Compound	Symmetry	System	Method	Formation energy of the defect with the Fermi level at mid-gap, under growth conditions that favour it [eV]	Formation energy of interstitial Co at mid-gap, referenced to elemental Co [eV]
MoTe$_{2}$O$_{7}$	P2$_{1}$/c, #14	interstitial Co (Co$_{i}$)	the study of a defect (r2SCAN+rVV10, against HSE06's band edges)	0.83	-0.56